formula	symmetry	functional	average net Bader charge per Li atom [e]	average net Bader charge per Pb atom [e]	average net Bader charge per Sm atom [e]	average net Bader charge per Cl atom [e]
LiPbSmCl6	P-31c, No. 163	r²SCAN+rVV10	0.92	1.39	2.14	-0.74